r2SCAN run on Cr-Al compound Cr₂Al (I4/mmm, #139), (101) slab, outermost layer Cr, subsurface Al finished: tensile surface stress averaged over directions = 1.2 N/m
r2SCAN run on La3InB (Pm-3m), (110) surface, ending in half a plane of La over LaInB finished: tensile surface stress averaged over directions = 0.8 N/m